PbCdS2 in P4/mmm by DFT (r2SCAN) -> unit-cell volume (Z = 1) 94.04 Å³
Al3CoTi2 in R-3m by DFT (PBEsol) -> volume of the unit cell (hexagonal axes, 18 atoms) 260.0 Å³, volume per atom 14.45 Å³
rhombohedral Bi by PBE+D4 -> unit cell volume (hexagonal axes, 6 atoms) 207.0 Å³
O4SiSn in P21 by rigid-ion Morse (force field) (remark: doubtful: it relaxed to a cell whose proportions differ from the given one's by over 8%) -> cell volume 174.1 Å³, number of formula units Z 2
CdGe2I6 in P-31m by r2SCAN+rVV10 -> unit cell volume 321.2 Å³, number of formula units Z 1
AgCuO4Se in I-4 by DFT (PBEsol) -> volume of the conventional unit cell 195.8 Å³, number of atoms in the cell 14, volume per atom 13.99 Å³
GdO12Ta4 in Pm by DFT (r2SCAN) -> unit cell volume (17 atoms) 231.7 Å³
Si39P2Se40S39 in P1 by vdW-DF3-opt2 -> unit cell volume (Z = 1) 2939 Å³, volume per atom 24.49 Å³
UCo2 in Fd-3m by DFT (r2SCAN) -> unit cell volume (Z = 8) 326.2 Å³
Ac2Pd2PtRa in Cmcm by r2SCAN+rVV10 -> unit cell volume (Z = 4) 697.0 Å³, volume per atom 29.04 Å³
ClIN2Zr2 in Pmmn by r2SCAN+rVV10 -> unit-cell volume 262.4 Å³, number of formula units Z 2, volume per atom 21.87 Å³
BaCo4P4Sc in P4/mmm by DFT (r2SCAN) -> cell volume V (10 atoms) 152.2 Å³
CaO3Ti in R-3c by DFT (r2SCAN) -> unit cell volume (hexagonal axes, 30 atoms) 336.0 Å³, volume per atom 11.20 Å³
ordered In0.5Ga0.5As in Cm by MACE-MPA-0 (machine-learned potential) -> volume of the unit cell 643.2 Å³, number of atoms in the cell 24
SeSn2Te3Zn2 in I4/mmm by PET-OMAD-S (machine-learned potential) -> unit cell volume 411.4 Å³, number of formula units Z 2
FrLuS2 in R-3m by hybrid DFT (HSE06) -> conventional cell volume (hexagonal axes, 12 atoms) 345.1 Å³
AlGa2Ni6 in C2/m by DFT (PBEsol) -> cell volume V (Z = 2) 204.8 Å³
Cd3Zn2Sn in P4/mmm by DFT (r2SCAN) -> volume of the unit cell (6 atoms) 122.3 Å³, volume per atom 20.38 Å³
Gd4N2O2Se in R-3m by DFT (r2SCAN) -> unit-cell volume (hexagonal axes) 456.8 Å³, number of formula units Z 3
witherite (BaCO3) in Pnma by B3LYP -> cell volume (20 atoms) 319.2 Å³, volume per atom 15.96 Å³
Al3NO5Si in P1 by DFT (r2SCAN) -> unit cell volume (10 atoms) 84.10 Å³
Ga2PSb in F-43m by DFT (PBEsol) -> conventional cell volume 1549 Å³, number of formula units Z 16
ReNbB2 in Amm2 by SOGGA11 -> cell volume V (8 atoms) 86.46 Å³
KHf2(AsO4)3 in R-3c by DFT (r2SCAN) -> volume of the unit cell (hexagonal axes) 1742 Å³, number of formula units Z 6
Ag2AuPt in R-3m by DFT (r2SCAN) -> conventional cell volume (hexagonal axes, 12 atoms) 200.2 Å³
C2Si5Sn in Cm by DFT (PBE) -> volume of the unit cell 265.8 Å³, number of formula units Z 2, volume per atom 16.61 Å³
H2KNa in R3m by DFT (PBEsol) -> cell volume (hexagonal axes) 214.5 Å³, number of formula units Z 3
Hg8O16VZn7 in C2/m by r2SCANh -> cell volume V (Z = 2) 850.6 Å³
MgS4Sc2 in Fd-3m by DFT (PBEsol) -> cell volume (56 atoms) 1186 Å³
AsPPtRb4 in C2/m by DFT (PBEsol) -> cell volume V 1057 Å³, number of formula units Z 4
BaO6Se2Sr in R-3 by r2SCANh+SOC -> cell volume (hexagonal axes, 30 atoms) 536.1 Å³, volume per atom 17.87 Å³
CdNi3O4 in Pm-3n by CHGNet 0.3.0 (machine-learned potential) -> unit cell volume (Z = 2) 175.5 Å³